a learned potential, harmonic, on a structure that the potential relaxed and DFT didn't predicts that Mn2Mo4Si5 [Ibam] has a lowest optical phonon at Γ (negative if imaginary) by a learned potential of 120 cm⁻¹, a highest phonon at Γ without the LO shift by a learned potential of 486 cm⁻¹, a lowest phonon among the waves that double the cell (negative if imaginary) by a learned potential of 72 cm⁻¹, a most imaginary phonon (negative, or 0 if there is none) by a learned potential of 0 cm⁻¹, a top of the phonon spectrum by a learned potential of 489 cm⁻¹ and a mean phonon frequency by a learned potential of 258 cm⁻¹. PET-MAD, harmonic, on a structure that the potential relaxed and DFT didn't gives Ga2Pt2Te5 [C2/m] a lowest optical phonon at Γ (negative if imaginary) by a learned potential of 32 cm⁻¹, a highest phonon at Γ without the LO shift by a learned potential of 239 cm⁻¹, a lowest phonon among the waves that double the cell (negative if imaginary) by a learned potential of 13 cm⁻¹, a most imaginary phonon (negative, or 0 if there is none) by a learned potential of 0 cm⁻¹, a top of the phonon spectrum by a learned potential of 245 cm⁻¹ and a mean phonon frequency by a learned potential of 120 cm⁻¹.